DFT results

With G0W0@r²SCAN, before the exciton, we obtain for LiAlMo2O8 [P-1] a computed G0W0 band gap without excitonic effects of 6.07 eV.
Calculations on aluminum orthotantalate (AlTaO4) [C2/m] with G0W0@r²SCAN, before the exciton yield a computed G0W0 band gap without excitonic effects of 6.74 eV.